Simulation summary

* CsPbI₂Br perovskite (P4/mmm): DFT (PBEsol) volume of the unit cell 230.6 Å³, number of formula units Z 1, volume per atom 46.12 Å³